First-principles data

Calculations on GaN with a Ta0.9Sm0.1O2.4 overlayer with r2SCAN meta-GGA (remark: a learned potential made the glass) yield a density ρ of the insulating film of 6.884 g/cm³ and an insulator's high-frequency relative permittivity ε∞ of 3.879. Calculations on HgP2 [P63/mmc, no. 194] with r2SCAN+rVV10 yield a C11 of 120 GPa, a C12 of 24.0 GPa, a C13 of 10.3 GPa, a C33 of 32.9 GPa and a C44 of 5.4 GPa. With r2SCAN+rVV10, we obtain for La6AlTe2 [P-62m] a magnetisation μ0M of 0.057 T and an electron spin polarisation at εF of -6 %. With r2SCAN+rVV10, we obtain for CdBe4Te5 [I-4] a net magnetic moment μ of 0.00 μB per atom. Calculations on thortveitite-type Cd2As2O7 with r2SCAN meta-GGA yield a calculated minimum direct energy gap of 2.98 eV. With HSE06 + SOC, we obtain for holes in Ba(BF4)2 [C2/m] (remark: The holes are so heavy that they may hop rather than move in bands, which the calculation assumes) a thermoelectric power (TEP) at 900 K with doping of 1e+18 per cubic centimetre of 934 uV/K, a thermoelectric power (TEP) at 900 K with doping of 1e+19 per cubic centimetre of 736 uV/K, a thermoelectric power (TEP) at 900 K with doping of 1e+20 per cubic centimetre of 538 uV/K and a thermoelectric power (TEP) at 900 K with doping of 1e+21 per cubic centimetre of 342 uV/K. Calculations on YAuGa5 [P4/mmm, no. 123] with r2SCAN meta-GGA yield a mean Bader charge on yttrium atoms of 1.54 e, a mean Bader charge on gold atoms of -1.18 e and a mean Bader charge on gallium atoms of -0.07 e. With r2SCAN meta-GGA, we obtain for Ti4AuSnC2 [P-6m2, no. 187] a L* value of 76, an a* (CIELAB colour) of 1, a colour coordinate b* of 4 and a chroma in the CIE L*a*b* colour space of 4. With r2SCAN+rVV10, we obtain for Na2VMnH6 [P4/mnc, no. 128] a largest atomic magnetic moment of 3.58 Bohr magnetons, a magnetisation μ0M of 0.00 T and a FM stabilisation energy against the most favourable competing order of -8 meV per magnetic atom. With r2SCAN meta-GGA, we obtain for CH6MnN10 [P21/c, no. 14] a Néel temperature TN of 200 K, a mean-field ordering temperature of 281 K, a Curie-Weiss temperature θCW of -283 K, a bandwidth of the spin-wave dispersion of 30 meV, a highest magnon speed of 18 km s⁻¹ and a minimum spin-wave velocity of 13 km s⁻¹. Calculations on Ba3Lu4O9 [R32, no. 155] with r2SCAN meta-GGA yield an in-plane (ab) electron effective mass of 1.9 m0 and a c-axis electron effective mass of 0.93 m0. Calculations on Sr2Ir4GaGe3 [P-4m2, no. 115] with r2SCAN meta-GGA yield a shear elastic modulus of 52.4 GPa, a Young modulus of 139 GPa, a Poisson's ratio σ of 0.33, a ρ of 10.9 g/cm³, a bulk modulus of 136 GPa and a universal anisotropic index of 0.09. With r2SCAN meta-GGA, we obtain for the (010) Si surface [P21/m, no. 11] (9.6 Å film, hydrogen-capped) (remark: doubtful: the cell isn't fully relaxed) an E_vac − E_VBM of 5.11 eV. With r2SCAN+rVV10, we obtain for Ba2ZnSe3 [Pnma, no. 62] (at 600 K) a lattice thermal conductivity (κl) along [100] of 0.67 W/(m·K), a κph ∥ b of 1.1 W/(m·K) and a c-axis phonon thermal conductivity kph of 0.70 W/(m·K). With r2SCAN meta-GGA, we obtain for AgAu2Sn6 [C2/m, no. 12] a Re εr at 633 nm wavelength of -18 and an imaginary part of the dielectric constant at a wavelength of 633 nm of 36. Calculations on Dy2Cu2In [P4/mbm, no. 127] with r2SCAN meta-GGA yield a N(EF) of 0.74 per eV per atom.